vdW-DF-C09 run on CaLaPtCu in P3m1, no. 156 finished: volume of the conventional unit cell = 96.79 Å³, number of atoms in the cell = 4
r2SCAN+rVV10 run on Cs2AuI5 in I4mm, no. 107 finished: cell volume V (16 atoms) = 729.8 Å³